Calculated properties

At the r2SCAN meta-GGA level, Ti3Ta3Ge4 (#38) shows a ⟨q_Bader⟩(Ti) of 1.25 e, a ⟨q_Bader⟩(Ta) of 0.55 e and a ⟨q_Bader⟩(Ge) of -1.35 e.
According to r2SCAN + spin-orbit coupling, Cs3Mn2Br7 (#139) has a magnetocrystalline anisotropy K of -0.012 MJ/m³ and a magnetocrystalline anisotropy (MCA) of -0.015 meV per magnetic atom.
At the r2SCAN meta-GGA level, the La2Ni2GeSi(10-10) surface (#187) (NiGe-terminated, with NiSi beneath) shows a WF of 4.58 eV.
At the r2SCAN+rVV10 level, the (1 0 1) face of Cs2CrCl4 (cesium tetrachlorochromate(II)) (#139) (terminated by a half-occupied layer of Cl, with Cs beneath) shows an E_surf of 0.35 J/m².
According to HSE06 hybrid DFT, the Fe2MnGeN(1 0 0) surface (#140) (7.7 Å thick layer) (remark: not the ground state) has a magnetic moment per atom of 1.71 μB per atom.
At the r2SCAN meta-GGA level, NaYP2O7 (sodium yttrium pyrophosphate) (#4) shows a modulus of rigidity of 25.5 GPa, a Young's modulus E of 62.0 GPa, a lateral contraction ratio ν of 0.22, a theoretical density of 3.10 g/cm3, a hydrostatic bulk modulus of 30.8 GPa and a universal anisotropy index (5G_V/G_R + K_V/K_R − 6) of 1.7.
According to r2SCAN meta-GGA, BaGaF5 (#19) has a one-dimensional rms displacement of Ba atoms at 0 K of 0.039 Å, a one-dimensional rms displacement of Ga atoms at 0 K of 0.039 Å and a one-dimensional rms displacement of F atoms at 0 K of 0.065 Å.
At the r2SCAN meta-GGA level, BaPtAg2In4 (#166) shows a Ba 5d partial density of states at the Fermi level per eV per Ba atom of 0.55, a Pt 5d partial density of states at the Fermi level per eV per Pt atom of 0.23, an Ag 4d partial density of states at the Fermi level per eV per Ag atom of 0.056, an In 5s partial density of states at the Fermi level per eV per In atom of 0.057 and an In 5p partial density of states at the Fermi level per eV per In atom of 0.41.
At the SevenNet-l3i5 (machine-learned potential) level, YTiTaO6 (yttrium titanium tantalate) (#163) shows a Hill-averaged shear modulus G_H of 70.36 GPa, an aggregate Young's modulus Y (VRH) of 182.7 GPa, an elastic stiffness c11 of 297.2 GPa, an elastic stiffness c12 of 136.9 GPa, an elastic stiffness c13 of 97.74 GPa and an elastic stiffness c33 of 171.6 GPa.
At the r2SCAN meta-GGA level, Zr6Sn2C (Fm-3m) shows an intensity reflection coefficient at 450 nm of 47 %, an intensity reflection coefficient at 550 nm of 49 %, an intensity reflection coefficient at 633 nm of 48 % and an intensity reflection coefficient at 650 nm of 47 %.
According to r2SCAN meta-GGA, BaPd3Au9 (#12) has a shortest Au–Au distance of 2.71 Å, a shortest Pd–Au distance of 2.71 Å and a shortest Ba–Au distance of 3.27 Å.
At the a dielectric-dependent hybrid + spin-orbit coupling level, β-AlIn0.25Ga0.75O3/β-AlIn0.5Ga0.5O3 on β-AlIn0.25Ga0.75O3(001) (remark: this method failed a lab check: barrier for holes) shows a valence band offset E_v(β-AlIn0.25Ga0.75O3) − E_v(β-AlIn0.5Ga0.5O3) of -0.227 eV.